First-principles data

At the r²SCANh level, BeV₂O₆ (P1̄) shows a volume of the unit cell (Z = 2) of 269.1 Å³.